Simulation summary

crystal & space group & theory & result \\
\hline
Al2In3P4Sb & R3m & vdW-DF-cx & conventional cell volume (hexagonal axes) 752.3 Å³; number of atoms in the cell 30 \\
Mg2SiO4 (magnesium orthosilicate) & Cmc21 & rigid-ion Morse (force field) & cell volume 255.4 Å³; number of atoms in the cell 28 \\
RuAsP & P212121 & r2SCAN & unit cell volume 188.3 Å³; number of formula units Z 4 \\
P4Si3 & P31c & PBEsol & unit cell volume (Z = 4) 556.8 Å³ \\
SrPbAlNbO6 & F-43m & r2SCAN & unit cell volume 477.9 Å³; number of atoms in the cell 40 \\
GaPtS & P21 & r2SCAN & conventional cell volume (Z = 4) 207.7 Å³ \\
B6P5Sb & P31m & r²SCAN+D3(BJ) & unit cell volume (Z = 1) 149.0 Å³ \\
RuNb2O6 & P212121 & r2SCAN & unit cell volume 398.9 Å³; number of formula units Z 4 \\